## Ca3Au9Sn2 (Immm)
r2SCAN results
unit-cell volume (Z = 2): 609.6 Å³

## SmNiO3 (Pnma)
r2SCAN+U results
cell volume (Z = 4): 219.0 Å³